First-principles data

Mg2NiCu3 in R-3m | PET-OMat-S (machine-learned potential) | unit cell volume (hexagonal axes) 252.7 Å³ | number of formula units Z 3